DFT results

[PET-OMAD-S (machine-learned potential)] VWCN (space group R3m): unit-cell volume (hexagonal axes) = 114.2 Å³, number of formula units Z = 3, volume per atom = 9.519 Å³
[r²SCAN+rVV10] tetragonal La2Ni2Cd (space group No. 127): unit cell volume (10 atoms) = 219.5 Å³, volume per atom = 21.95 Å³